First-principles data

At the DFT (r2SCAN) level, TiNbCoSi2 [I-4m2] (pressure: 7.5 GPa) shows an a of 3.659 angstrom, a c-axis lattice parameter of 10.89 angstrom, a crystallographic density Dx of 5.830 g/cm3, a mean nearest-neighbour (NN) spacing of 2.426 angstrom, a min. Nb–1NN distance of 2.439 angstrom and a distance from niobium to the furthest atom in its first coordination sphere of 2.587 angstrom.

At the revPBE+D3 level, Ni3Ti-type HfPd3 shows an a of 5.576 angstrom and a c-axis lattice parameter of 9.144 angstrom. In the lab, it shows a = 5.606, c = 9.211 Å (TiNi3 type).

According to DFT (r2SCAN), Sn2CdHgS4 [P2/m] has an a of 6.338 angstrom, a unit cell dimension b of 3.640 angstrom, a c-axis lattice parameter of 9.030 angstrom, a crystallographic density Dx of 5.410 g/cm3, a mean nearest-neighbour (NN) spacing of 2.842 angstrom and a lattice parameter β (conventional cell) of 90.85 degrees.

At the r2SCANh level, CeSn3 [Pm-3m] shows an a of 4.745 angstrom. In the lab, CeSn3 (Pm-3m) shows a = 4.722 Å (ordered Cu3Au type).